| Crystal | Space group | Case | Functional | Remark | Result |
|---|---|---|---|---|---|
| Sr3GdRhO6 | R-3c | at 600 K | DFT (r2SCAN) | - | cubic forces at classical thermal displacements percent of harmonic 21; four phonon percent of heat carrying phonons scattering 9; tunnelling percent of conductivity 20 |
| monoclinic C9H6BrNO | C2/c, monoclinic | - | r2SCAN+rVV10 | - | mean Bader basin volume (C) 9.9 Å³; mean Bader basin volume (H) 5.9 Å³; mean Bader basin volume (O) 16.7 Å³; mean Bader basin volume (N) 14.1 Å³; mean Bader basin volume (Br) 33.5 Å³ |
| orthorhombic Sr4Cu3Au | Pmm2, orthorhombic | - | DFT (r2SCAN) | metallic, and in good metals electrons carry most of the heat | bulk over shear modulus 1.91; longitudinal sound speed 3.20 km/s; transverse sound speed 1.78 km/s; mean sound speed 1.98 km/s; Debye temperature 193 K; minimum lattice thermal conductivity 0.40 W/(m K) |
| monoclinic CrPaSe4 | C2/c, monoclinic | - | DFT (r2SCAN) | - | nearest neighbours (Cr–Se) 2.52 Å; nearest neighbours (Pa–Se) 2.75 Å |